First-principles data

Ce3(BO3)S3 in P-1; DFT-r2SCAN; other spins edge below the valence band top 1.66 eV; other spins edge above the conduction band bottom 0.14 eV
Pd6Pt5Sn in Cmmm; DFT-r2SCAN; resistivity times mean free path along worst axis 9.68 ×10⁻¹⁶ Ω m²
ZnSnSSe in P63mc; revM11; computed band gap 5.24 eV
SrOsF6 in R-3, on the lattice of BaOsF6; DFT-PBEsol (remark: doubtful: the cells may differ in a second way, such as a distortion that only some of them made, so their differences needn't come from the stated change); mean distance from the Sr site to its 12 nearest neighbours 2.794 Å
In7P2As2Sb3 in I-4m2, Bi substituting for Sb (site 1 of 2), 1 in 6; DFT (LDA) (remark: doubtful: it includes the strain energy of another functional's geometry); substitution energy 0.39 eV
CaCd2ZnSe4 in R3m; WC; formation energy -0.84 eV/atom
Ba4In2Te2Se5 in P4/mbm; r²SCAN+rVV10; vibrational free energy (50 K) 18 meV/atom; vibrational free energy (100 K) 10 meV/atom; vibrational free energy (200 K) -19 meV/atom; vibrational free energy (298 K) -61 meV/atom; vibrational free energy (600 K) -233 meV/atom; vibrational free energy (1000 K) -520 meV/atom
YMg16Al12 in R3m; DFT-r2SCAN; resistivity times mean free path along worst axis 24.6 ×10⁻¹⁶ Ω m²
KPbB5O9 in P21/c; DFT-r2SCAN; elastic constant (C46) 5.2 GPa
C8H6Br2CuN2 in C2/m; r²SCAN+rVV10 shifted to the HSE06 gap; refractive index at 589 nm (at 34° from a) 1.94; refractive index at 589 nm (along b) 2.14; refractive index at 589 nm (at 52° from c) 2.23
MgMnPd2 in I4/mmm; DFT-r2SCAN; volume 15.3 Å³/atom
C2H7NO3S in P21/c; r²SCAN + SOC; valence spin splitting 0.00 meV; valence spin splitting coefficient α 0.00 eV Å; conduction spin splitting 0.00 meV; conduction spin splitting coefficient α 0.00 eV Å
CuGaTeSe in R3m; r²SCAN + SOC (remark: The undoped crystal's own electrons and holes change the coefficient by 10 μV/K or more up to 10²⁰ per cm³ at 300 K, up to 10²¹ at 600 K and up to 10²¹ at 900 K, and the second set's often at heavier doping and lower temperature too. Those values, of which some even have their sign reversed, hang on the overlap, and on giving electrons and holes the same relaxation time. r2SCAN can close a real gap. HSE06 gives these bands no gap); undoped Seebeck coefficient with scattering by density of states (300 K) -21 μV/K; undoped Seebeck coefficient with scattering by density of states (600 K) -26 μV/K; undoped Seebeck coefficient with scattering by density of states (900 K) -29 μV/K
V2NiIr9 in P4/mmm; DFT-r2SCAN; quadrupole coupling size (Ni) 7.61 MHz; highest NQR line (Ni) 3.81 MHz
Sr3Rh4Al12 in P63/mmc; DFT-r2SCAN; states at the Fermi level per eV per atom of its element (Sr 4d) 0.35; states at the Fermi level per eV per atom of its element (Rh 4d) 0.21; states at the Fermi level per eV per atom of its element (Al 3p) 0.22
L12 MnNi3; rVV10+SOC; net magnetic moment 1.18 μB/atom; vs measured: saturation moment per atom = 1.1 μB (Cu3Au type, 0 K, ordered state)